First-principles data

Ni3IrGa [P21/c] was studied in r2SCAN meta-GGA, where its magnitude of the Ir spin magnetic moment with spin-orbit coupling equals 0.39 μB and its net spin magnetisation including spin-orbit coupling equals 1.65 μB per formula unit.
La2RhPd3Sb4 [P-4m2] was studied in r2SCAN meta-GGA, where its n(La 5d) per atom summed over filled states equals 2.1, its occupied La 5d band center relative to the Fermi level equals -2.43 eV, its n(La 4f) per atom summed over filled states equals 0.2, its occupied La 4f band center relative to the Fermi level equals -1.74 eV, its n(Rh 4d) per atom summed over filled states equals 8.5 and its occupied Rh 4d band center relative to the Fermi level equals -2.21 eV.
Within r²SCAN with spin–orbit coupling, p-type carriers in ZnIn2Se3S [P1] is found to have a thermoelectric power (TEP) at 900 K with doping of 1e+18 per cubic centimetre of 704 uV/K, a thermoelectric power (TEP) at 900 K with doping of 1e+19 per cubic centimetre of 506 uV/K, a thermoelectric power (TEP) at 900 K with doping of 1e+20 per cubic centimetre of 314 uV/K and a thermoelectric power (TEP) at 900 K with doping of 1e+21 per cubic centimetre of 149 uV/K.
Rh2SnAs [P21/m] was studied in r2SCAN meta-GGA, where its nearest-neighbour bond length d(Rh–As) equals 2.43 Å and its nearest-neighbour bond length d(Rh–Sn) equals 2.66 Å.
Within r²SCAN+rVV10, La3AuN [Pnma] is found to have a ρλ product along the least favorable axis of 31.2 ×10⁻¹⁶ Ω m².
Within r²SCAN with HSE06 band edges, Al_Si in Na2CaZrSi2O7F2 [P21/c] (Wyckoff position 4e at (0.35, 0.62, 0.83)) (remark: further charges may be stable) is found to have a (0/-1) charge transition level above the VBM of 1.81 eV and a (0/-1) charge transition level below the CBM of 4.93 eV.
Hg2CdZnS4 [I-42m] was studied in r2SCAN meta-GGA (remark: signs depend on the cell's orientation), where its linear EO (Pockels) coefficient r41 equals 10.6 pm/V and its linear EO (Pockels) coefficient r63 equals 6.35 pm/V.
Within r2SCAN meta-GGA, TaCoNiGa [F-43m] is found to have a ρ of 11.7 g/cm³.
Within r²SCAN+U, at the ground state's structure, NaY(PO4)F [C2/m] is found to have a Ce(III) 5d level depth below EC (est.) of 1.05 eV.
Within r2SCAN meta-GGA, Hf2TiNbN4 [P4/mmm] is found to have a ρ of 10.50 g/cm³, a cohesive energy of the solid of 7.07 eV per atom and a DOS at EF of 0.379 per eV per atom.
Within r2SCAN meta-GGA, CrPdPt2 [P4/mmm] is found to have a density of states at the Fermi energy of 1.22 per eV per atom.
MgSn2Se4 [C2/m] was studied in r²SCAN+rVV10, where its 11 component of the elastic stiffness tensor in Voigt notation equals 73.6 GPa, its 12 component of the elastic stiffness tensor in Voigt notation equals 26.6 GPa, its 13 component of the elastic stiffness tensor in Voigt notation equals 30.6 GPa, its 22 component of the elastic stiffness tensor in Voigt notation equals 75.9 GPa, its 23 component of the elastic stiffness tensor in Voigt notation equals 32.8 GPa and its 33 component of the elastic stiffness tensor in Voigt notation equals 65.0 GPa.
Ag2InAlO4 [P-3m1] was studied in r2SCAN meta-GGA, where its lattice thermal conductivity along the a axis at 300 K from the Boltzmann transport equation with r2SCAN equals 14.38 W/m-K, its lattice contribution to the thermal conductivity along b at 300 K (Boltzmann transport, r2SCAN meta-GGA) equals 14.38 W/m-K, its c-axis lattice thermal conductivity at 300 K from the Boltzmann transport equation with r2SCAN equals 18.01 W/m-K, its Λ at κ_cum/κL = 0.5 (r2SCAN phonon BTE, 300 K) equals 40.8 nm, its isotope-pure κph at T = 300 K, averaged over directions (BTE, r2SCAN) equals 15.71 W/m-K and its four-phonon contribution to the total scattering rate of heat-carrying phonons at 300 K (BTE, r2SCAN) equals 12.7 %.
Zr4NbGa3 [I4/mcm] was studied in r2SCAN meta-GGA, where its n(Ga 4p) per atom summed over filled states equals 2.4 and its occupied Ga 4p band center relative to the Fermi level equals -2.13 eV.
Y2InN [P63/mmc] was studied in r2SCAN meta-GGA (remark: metallic, and in good metals electrons carry most of the heat), where its Wiedemann–Franz electronic thermal conductivity at 300 K equals 14 W/m-K, its K/μ equals 1.62, its speed of sound (longitudinal) equals 5.23 km s⁻¹, its transverse sound velocity equals 3.04 km s⁻¹, its Debye velocity equals 3.38 km s⁻¹, its θD equals 363 K and its κ_min equals 0.82 W/m-K.
Fr2LiTaTe4 [Fddd] was studied in r²SCAN+rVV10, where its main component Vzz of the EFG tensor at Fr equals 12.0 ×10²¹ V/m², its (Vxx − Vyy)/Vzz at the Fr site equals 0.98, its main component Vzz of the EFG tensor at Li equals -0.055 ×10²¹ V/m², its (Vxx − Vyy)/Vzz at the Li site equals 0.20, its absolute value of the nuclear quadrupole coupling constant of lithium equals 0.053 MHz and its position of the highest-frequency peak in the lithium NQR spectrum equals 0.027 MHz.